At the DFT (PBE) level, B₃N₂As (I4̄m2, #119) shows a unit cell volume of 99.34 Å³ and a number of atoms in the cell of 12. At the r²SCAN+U level, MnPd₃O₆ (Cmmm, #65) shows a unit cell volume of 223.4 Å³, a number of formula units Z of 2 and a volume per atom of 11.17 Å³. At the PET-OMAD-S (machine-learned potential) level, LaPtBN (P4/nmm, #129) shows a unit cell volume of 114.8 Å³, a number of formula units Z of 2 and a volume per atom of 14.35 Å³. According to r²SCAN+rVV10, Ga₄B₉N₉Se₄ (P3m1, #156) has a unit cell volume (Z = 2) of 727.0 Å³. According to GFN1-xTB (tight binding), Ga₃Al₃As₅Sb (P3m1, #156) has a unit cell volume (Z = 1) of 282.6 Å³ and a volume per atom of 23.55 Å³. At the r2SCAN meta-GGA level, TaVC₂ (Pmmn, #59) shows a unit cell volume (Z = 2) of 81.00 Å³. According to HSE06 hybrid DFT, ZrTaNb₂N₄ (P3m1, #156) has a unit cell volume of 86.05 Å³ and a number of atoms in the cell of 8. At the r2SCAN meta-GGA level, ScGeO₂(BO₃) (P2₁/c, #14) shows a unit cell volume of 619.5 Å³, a number of atoms in the cell of 64 and a volume per atom of 9.680 Å³. According to MACE-MPA-0 (machine-learned potential), Ti₂Ag (I4/mmm, #139) has a unit cell volume of 103.3 Å³ and a number of formula units Z of 2. At the DFT (PBE) level, MnTe (Fm3̄m, #225) (remark: not the ground state) shows a unit cell volume of 199.6 Å³ and a number of atoms in the cell of 8. According to r2SCAN meta-GGA, MgTa₂S₄ (Imm2, #44) has a unit cell volume of 256.6 Å³ and a number of formula units Z of 2. At the DFT (PBE) level, LaFeRh₄ (Cmmm, #65) shows a unit cell volume (Z = 2) of 206.3 Å³. According to PW91, CSi₃ (R3m, #160) has a unit cell volume (hexagonal axes, Z = 3) of 178.7 Å³ and a volume per atom of 14.89 Å³. At the r2SCAN meta-GGA level, Li₄Ta₂S₇ (Cm, #8) shows a unit cell volume of 493.5 Å³, a number of atoms in the cell of 26 and a volume per atom of 18.98 Å³. At the r²SCAN+rVV10 level, KNdTiO₄ (P4/nmm, #129) shows a unit cell volume of 191.7 Å³ and a number of formula units Z of 2. According to r²SCAN+rVV10, Zn₂SeCl₂ (C2, #5) has a unit cell volume (80 atoms) of 1928 Å³. According to DFT-LDA, ScNbO₄ (Cmmm, #65) has a unit cell volume of 137.9 Å³ and a number of atoms in the cell of 12. At the r2SCAN meta-GGA level, CaMgSe₂ (P4/mmm, #123) shows a unit cell volume (Z = 1) of 94.16 Å³. At the PET-OMat-S (machine-learned potential) level, MnRuCoAl (F4̄3m, #216) shows a unit cell volume (16 atoms) of 199.1 Å³. At the DFT (PBE) level, HfZrCN (P4/mmm, #123) shows a unit cell volume (4 atoms) of 49.52 Å³ and a volume per atom of 12.38 Å³. According to r2SCAN meta-GGA, hexagonal WSi₂ has a unit cell volume (9 atoms) of 120.2 Å³. According to PET-OMat-S (machine-learned potential), C49 TiSi₂ (Cmcm, #63) has a unit cell volume of 172.7 Å³ and a number of atoms in the cell of 12. At the PBE+D3(BJ) level, WReS₂Se₂ (P3m1, #156) shows a unit cell volume (6 atoms) of 109.3 Å³ and a volume per atom of 18.21 Å³. At the r2SCAN meta-GGA level, Mn₂CoGaC (P4/mmm, #123) shows a unit cell volume of 58.95 Å³ and a number of formula units Z of 1.